First-principles data

Task: estimate the r²SCAN+U result for Fe<sub>2</sub>Al<sub>9</sub>Si<sub>4</sub>O<sub>24</sub> in C2/m, monoclinic.
Answer: elastic constant (C46) -4.6 GPa

Q: What does r²SCAN+rVV10 give for PrYbSe3 in Cmcm?
A: The elastic constant (C11) is 128 GPa, the elastic constant (C12) is 39.7 GPa, the elastic constant (C13) is 39.3 GPa, the elastic constant (C22) is 81.4 GPa, the elastic constant (C23) is 59.6 GPa and the elastic constant (C33) is 108 GPa.